Computed values

## Al3AsSe2S (Amm2)
r2SCAN+rVV10 results
V/N: 24 Å3/atom

## HfTl2I6 (Fm-3m, No. 225)
HSEsol results
calculated energy band gap: 2.6 eV